First-principles data

HSE06 gives AlPOS3 (P1) a unit-cell volume (Z = 1) of 127.5 Å³.

LDA gives NbAu (P4/mmm) a unit cell volume (2 atoms) of 33.21 Å³ and a volume per atom of 16.61 Å³.

r2SCAN predicts that LiSc2Re (Fm-3m) has a conventional cell volume of 283.5 Å³ and a number of atoms in the cell of 16.

PET-OMat-S (machine-learned potential) gives Ga5AlAs6 (Cm) a unit-cell volume of 570.4 Å³, a number of formula units Z of 2 and a volume per atom of 23.76 Å³.

PET-OMAD-S (machine-learned potential) gives GaAl2As3 (I-4m2) a cell volume V of 274.3 Å³ and a number of formula units Z of 2.

SevenNet-l3i5 (machine-learned potential) gives YbCuSb (P63mc) (remark: doubtful: it relaxed to a cell whose proportions differ from the given one's by over 8%) a cell volume (Z = 2) of 136.5 Å³.

r2SCAN gives Al5N4As (Imm2) a unit cell volume (Z = 2) of 242.6 Å³.

PBEsol gives HfNbSi2C4 (P3m1) a cell volume V of 100.2 Å³ and a number of atoms in the cell of 8.

r2SCAN gives RbCo2O4 (P21/m) a cell volume V of 179.3 Å³ and a number of atoms in the cell of 14.

r2SCAN predicts that LaYCu (I4mm) has a volume of the unit cell of 164.0 Å³ and a number of atoms in the cell of 6.

LDA predicts that NaO4I (I41/a) has a volume of the conventional unit cell of 307.4 Å³, a number of formula units Z of 4 and a volume per atom of 12.81 Å³.

r2SCAN predicts that BaNi5Ga3 (Cmcm) has a cell volume V (36 atoms) of 565.9 Å³.